Simulation summary

Q: What does PBEsol give for Ga2AlP3 (P3m1)?
A: The computed direct gap E_g,dir is 1.879 eV.